Simulation summary

We ran HSE06 on NiTa (space group Pm-3m) (on the lattice of TaCu) and found that its total magnetic moment per atom is 0.49 μB per atom. We ran r2SCAN+rVV10 on Ag2MgSiS4 (space group I-42m) and found that its total magnetic moment per atom is 0.00 μB per atom.